{"compound": "monoclinic Li2Se3Sn", "space_group": "Cc", "method": "r2SCANh", "total spin moment per formula unit [μB]": 0.00}
{"compound": "trigonal F4InLi", "space_group": "P3", "method": "r2SCAN", "total magnetic moment [μB/formula unit]": 0.00}
{"compound": "Zr3PtB3", "space_group": "R-3m", "method": "r2SCAN", "total spin moment [μB/formula unit]": 0.00}
{"compound": "Lu5ScIrO12", "space_group": "P1", "method": "r2SCAN", "remark": "another spin order may be lower", "total magnetic moment [μB/formula unit]": 3.00}